Simulation summary

La$_6$RuI$_{10}$ (lanthanum ruthenium iodide) (space group P$\bar{1}$) was studied in r2SCAN+rVV10, where its ΔE$_{hull}$ equals 12 meV atom⁻¹, its atomization energy per atom equals 4.26 eV per atom, its calculated density equals 5.17 g/cm³ and its formation enthalpy with spin-orbit coupling equals -1.502 eV per atom.

Ti3FePd12 (space group P4/mmm) was studied in r²SCAN, where its principal component of the electric field gradient at the iron site equals -0.22 ×10²¹ V/m² and its (V$_{xx}$ − V$_{yy}$)/V$_{zz}$ at the Fe site equals 0.08.

Within r²SCAN, Cr12BP3 (space group P1) is found to have a heat of formation of -0.19 eV per atom.

Within r²SCAN, intermetallic TiFeRh$_2$ (space group P4/mmm) is found to have a DOS at the Fermi level of 0.77 per eV per atom.

DyAgTe$_2$ (dysprosium silver telluride) (space group P$\bar{4}$2$_1$m) was studied in HSEsol, where its heat of formation equals -1.11 eV per atom.

BiAlO3 (space group Pnma) was studied in r²SCAN, where its heat of formation equals -2.24 eV per atom.

ThPa$_3$O$_8$ (thorium protactinium oxide) (space group R$\bar{3}$m) was studied in r²SCAN, where its DOS at E$_F$ with SOC equals 0.77 per eV per atom.

Within r²SCAN, intermetallic WCrMnAl (space group F$\bar{4}$3m) is found to have a W-projected spin moment magnitude from a calculation with spin-orbit coupling of 0.54 Bohr magnetons, a Cr-projected spin moment magnitude from a calculation with spin-orbit coupling of 1.49 Bohr magnetons, a Mn-projected spin moment magnitude from a calculation with spin-orbit coupling of 1.21 Bohr magnetons and a total spin moment (SOC included) of 2.02 μB per formula unit.

Within PET-OMat-S (machine-learned potential), KAuC$_2$ (potassium gold carbide) (space group P4/mmm) is found to have a heat of formation of 0.10 eV per atom.

CaMnF$_6$ (calcium manganese fluoride) (space group R$\bar{3}$m) (constrained to the SrMnF$_6$ lattice) was studied in N12, where its net magnetic moment μ equals 0.38 μB per atom.

Within r²SCAN, Mg2ZrO4 (space group C2/m) is found to have a theoretical minimum direct energy gap of 4.48 eV.

SrZn5 (space group P6/mmm) was studied in r²SCAN, where its theoretical band gap equals 0.00 eV.